First-principles data

Crystal	Space group	System	Theory	Remark	Result
Ag2ZnGeSe4	#82	conduction-band electrons	r2SCAN + SOC	The undoped crystal's own electrons and holes change the coefficient by 10 μV/K or more up to 10¹⁸ per cm³ at 900 K, and the second set's often at heavier doping and lower temperature too. Those values hang on the gap, and on giving electrons and holes the same relaxation time. r2SCAN usually makes a gap too narrow. HSE06 gives these bands a gap of 1.23 eV	thermoelectric power (TEP) at 300 K with doping of 1e+18 per cubic centimetre -203 μV/K; thermoelectric power (TEP) at 300 K with doping of 1e+19 per cubic centimetre -69 μV/K; thermoelectric power (TEP) at 300 K with doping of 1e+20 per cubic centimetre -22 μV/K
LaFeO3(110) covered by Au(111)	-	-	r2SCAN+rVV10 with HSE06 band edges	this method failed a lab check: a barrier's change between two metals on one substrate	n-type Schottky barrier height 1.77 eV; p-type Schottky barrier height 1.89 eV
Hf2CuZn3	Pmm2	-	r2SCAN	-	optical reflectivity R at 450 nm 42 %; optical reflectivity R at 550 nm 51 %; optical reflectivity R at 633 nm 55 %; optical reflectivity R at 650 nm 55 %
KBa2ReN4	#4	-	r2SCAN	-	magnitude of the Re quadrupole coupling constant 521 MHz; highest zero-field quadrupole resonance frequency of the Re nuclei 150 MHz
Li2Cu2TeO6	#12	(10-1)-oriented surface, terminated by O over 2 O, from the bulk band edges	r2SCAN	-	surface electron affinity 4.47 eV
Sr2Bi2O7	#74	+1% biaxial strain in the (010) plane	HSE06	-	lowest zone-centre optic mode frequency (negative when imaginary) 48.75 1/cm
NiIrTeO6	#163	at 600 K	r2SCAN+U	-	phonon frequency below which 50% of the heat is carried for a grain size of 100 nm 81 1/cm; phonon frequency below which 90% of the heat is carried for a grain size of 100 nm 235 1/cm
melilite-type Nd2Be2SiO7	-	-	r2SCAN	-	shear modulus of elasticity 90.0 GPa; E 229 GPa; lateral contraction ratio ν 0.27; density ρ 5.45 g/cm^3; modulus of hydrostatic compression 166 GPa; A_U 0.03
La2Rh2Ga	#15	-	r2SCAN	-	shear modulus of elasticity 18.4 GPa; E 51.7 GPa; lateral contraction ratio ν 0.40; density ρ 8.34 g/cm^3; modulus of hydrostatic compression 89.7 GPa; A_U 2.0
Ni2In-type CaH2	#194	-	r2SCAN + SOC	-	intrinsic S at 600 K 296 μV/K; intrinsic S at 900 K 186 μV/K
MnPt9Sb2	#123	-	r2SCAN	-	per-atom electron population of the occupied Mn(3d) states 5.4; Mn 3d-band center vs. E_F (occupied states) -3.12 eV; per-atom electron population of the occupied Pt(5d) states 9.1; Pt 5d-band center vs. E_F (occupied states) -3.57 eV; per-atom electron population of the occupied Sb(5s) states 1.7; Sb 5s-band center vs. E_F (occupied states) -10.48 eV
Cu2HgTiS4	#121	+2.25% uniaxial strain along [100], other dimensions held	r2SCAN	-	energy relative to the unstrained structure 2.682 meV per atom; uniaxial stress (tension positive) 2.079 GPa
SrBiBSe4	#12	-	r2SCAN+rVV10	-	per-atom electron population of the occupied Bi(6s) states 1.9; barycentre of the filled part of the Bi 6s band referenced to the valence band edge E_v -10.43 eV; per-atom electron population of the occupied Bi(6p) states 2.4; per-atom electron population of the occupied B(2p) states 2.3; per-atom electron population of the occupied Se(4p) states 4.6; barycentre of the filled part of the Se 4p band referenced to the valence band edge E_v -2.34 eV
KPtO3	#148	-	HSE06	-	calculated band gap in one spin channel 3.62 eV
Pd9In2Sn	P4/mmm	-	r2SCAN	-	mean atomic volume 16.0 Å3/atom
HgGa2SeTe3	P1	-	PBEsol	-	formation enthalpy -0.32 eV atom⁻¹